Computed values

| crystal | space group | functional | result |
|---|---|---|---|
| V4Cr3Pt | P4/mmm | DFT (r2SCAN) | principal EFG component V_zz at the V site -0.59 ×10²¹ V/m²; V-site field-gradient asymmetry parameter 0.39; magnitude of e²qQ/h at the V site 0.743 MHz; V NQR frequency ν_NQR (highest line) 0.157 MHz |
| BaTcF6 | R-3 | DFT (r2SCAN) | principal EFG component V_zz at the Ba site 4.62 ×10²¹ V/m²; Ba-site field-gradient asymmetry parameter 0.00; magnitude of e²qQ/h at the Ba site 26.4 MHz; Ba NQR frequency ν_NQR (highest line) 13.2 MHz; principal EFG component V_zz at the Tc site -2.69 ×10²¹ V/m²; Tc-site field-gradient asymmetry parameter 0.00 |
| Cs2PoSe | Pnma | r2SCAN+rVV10 | principal EFG component V_zz at the Cs site 6.90 ×10²¹ V/m²; Cs-site field-gradient asymmetry parameter 0.73; magnitude of e²qQ/h at the Cs site 0.573 MHz; Cs NQR frequency ν_NQR (highest line) 0.116 MHz; principal EFG component V_zz at the Po site 229 ×10²¹ V/m²; Po-site field-gradient asymmetry parameter 0.01 |
| Y2RuIrGa | Imm2 | DFT (r2SCAN) | principal EFG component V_zz at the Y site -7.91 ×10²¹ V/m²; Y-site field-gradient asymmetry parameter 0.43; principal EFG component V_zz at the Ru site -15.9 ×10²¹ V/m²; Ru-site field-gradient asymmetry parameter 0.37; magnitude of e²qQ/h at the Ru site 176 MHz; Ru NQR frequency ν_NQR (highest line) 51.6 MHz |
| Zr4Ag5 | I4/mmm | DFT (r2SCAN) | principal EFG component V_zz at the Zr site 1.71 ×10²¹ V/m²; Zr-site field-gradient asymmetry parameter 0.19; magnitude of e²qQ/h at the Zr site 7.29 MHz; Zr NQR frequency ν_NQR (highest line) 2.17 MHz |
| Sr2RhTiO6 | Fm-3m | DFT (r2SCAN) | principal EFG component V_zz at the Sr site 0.00 ×10²¹ V/m²; principal EFG component V_zz at the Rh site 0.00 ×10²¹ V/m²; principal EFG component V_zz at the Ti site 0.00 ×10²¹ V/m²; principal EFG component V_zz at the O site 8.15 ×10²¹ V/m²; O-site field-gradient asymmetry parameter 0.00; magnitude of e²qQ/h at the O site 5.04 MHz |
| Rb2K2V2O7 | C2/m | DFT (r2SCAN) | principal EFG component V_zz at the Rb site -2.81 ×10²¹ V/m²; Rb-site field-gradient asymmetry parameter 0.61; magnitude of e²qQ/h at the Rb site 9.08 MHz; Rb NQR frequency ν_NQR (highest line) 4.81 MHz; principal EFG component V_zz at the V site 4.21 ×10²¹ V/m²; V-site field-gradient asymmetry parameter 0.33 |
| ZrNbSi | P4/nmm | DFT (r2SCAN) | principal EFG component V_zz at the Zr site -5.84 ×10²¹ V/m²; Zr-site field-gradient asymmetry parameter 0.00; magnitude of e²qQ/h at the Zr site 24.9 MHz; Zr NQR frequency ν_NQR (highest line) 7.46 MHz; principal EFG component V_zz at the Nb site -2.07 ×10²¹ V/m²; Nb-site field-gradient asymmetry parameter 0.00 |